Computed values

ZnPtF5 (C2/c); DFT (r2SCAN); density 5.97 g/cm³
monoclinic AlAgMgSe3 (Cc, #9); hybrid DFT (HSE06); density 4.332 g/cm³; mean distance to the nearest neighbour 2.446 Å; lattice constant a 7.106 Å; lattice constant b 12.70 Å; lattice constant c 7.006 Å; β of the conventional cell 106.2 °
amorphous Fe68Nb9B23 alloy (at.%); DFT (r2SCAN) (remark: a learned potential made the glass); density 7.41 g/cm³
2H-SnS2 (P-3m1, #164); r²SCAN+rVV10; density 4.38 g/cm³; cohesive energy 3.73 eV/atom; vs measured: density 4.5 g/cm³ (288 to 298 K), cohesive energy 3.49 eV per atom (heats of formation)
a-Ge21As18Te47Se14 (at.%); r²SCAN+rVV10 (remark: a learned potential made the glass); density 5.115 g/cm³; Young's modulus 20.869 GPa; mean coordination 2.620; mean bond length 2.583 Å; formation energy 0.021 eV/atom
amorphous Ta62Ba15Zr13Ge10 oxide; r²SCAN+rVV10 (remark: a learned potential made the glass); density 6.90 g/cm³
trigonal Sc2NiSe5 (P-3m1, #164); r²SCAN+rVV10; density 5.04 g/cm³; energy above competing phases 111 meV/atom; cohesive energy 4.61 eV/atom
orthorhombic AuRhPt2Ba2B4 (C222, #21); DFT (r2SCAN); density 9.313 g/cm³; mean distance to the nearest neighbour 2.378 Å; lattice constant a 5.484 Å; lattice constant b 11.95 Å; lattice constant c 5.486 Å; mean distance from the Pt site to its 4 nearest neighbours 2.194 Å